r²SCAN+rVV10 predicts that AgCsTe (space group R3̄) has a total spin moment of 0.00 μB per formula unit.
r²SCAN+rVV10 predicts that S₉Sc₆Zr₂ (space group P3̄1m) has a total magnetic moment of 0.00 μB per formula unit.
r2SCAN gives HfSe₃Te₂ (space group Cmcm) a net moment of 0.00 μB/formula unit.
r2SCAN gives Pt2TiGe (space group Pnma) a magnetic moment of 0.00 μB per formula unit.
r2SCAN gives NiPd (space group R3̄m) a total spin moment of 1.13 μB/formula unit.
r2SCAN gives B₄TaZr (space group P6/mmm) a total spin moment of 0.00 μB per formula unit.
PBEsol predicts that Ag₆CaSi₂ (space group P4/mmm) has a total magnetic moment of 0.00 μB per formula unit.
vdW-DF3-opt2 gives 1T-S₂Ti a total spin moment of 0.00 μB/formula unit.
r2SCAN gives AlBa₆Cu₂ (space group Immm) a net moment of 0.1 μB/formula unit.
HSE06 predicts that AlBe₆CuSe₈ (space group F4̄3m) has a total spin moment of 0.00 μB per formula unit.
PBE gives FeCoB (space group Ima2) a magnetic moment per formula unit of 3.21 μB.
r²SCAN+rVV10 gives RbAuCl2 (space group I-42m) a magnetic moment per formula unit of 0.00 μB.
HSE06 gives Na₂O₂₅Ti₁₂ (space group P1) a magnetic moment per formula unit of 0.00 μB.
r²SCAN0 gives BeCl₄Li₂ (space group Fd3̄m) a total spin moment per formula unit of 0.00 μB.
r2SCAN predicts that MnPd₆Ti (space group P4/mmm) has a total magnetic moment of 0.00 μB per formula unit.
LDA predicts that CoGaRhTi (space group I4̄m2) has a total magnetic moment per formula unit of 0.00 μB.
r2SCAN predicts that GaO₅Ra₂Sc (space group Imma) has a net moment per formula unit of 0.00 μB.
r²SCAN+rVV10 predicts that Ra4Sb2O (space group I4mm) has a total magnetic moment of 0.00 μB/formula unit.
r2SCAN predicts that Y5AgAu2 (space group I4/mcm) has a net moment per formula unit of 0.76 μB.
r²SCAN+U predicts that Mn₆O₃₀Si₁₁V (space group P1̄) (remark: the magnetic order is undecided) has a total magnetic moment of 11.00 μB/formula unit.
r2SCAN gives Ca₂GdIr (space group Cmcm) (remark: another spin order may be lower) a magnetic moment of 7.39 μB/formula unit.
HSE06 predicts that B₂HoO₆Sc (space group R3̄) (remark: 4f moments left out) has a magnetic moment per formula unit of 0.00 μB.
r2SCAN gives In₅Sc₃Sn₄ (space group Pmmm) a total magnetic moment per formula unit of 0.00 Bohr magnetons.
r²SCAN+rVV10 predicts that CuS (space group F4̄3m) has a total spin moment of 0.00 μB per formula unit.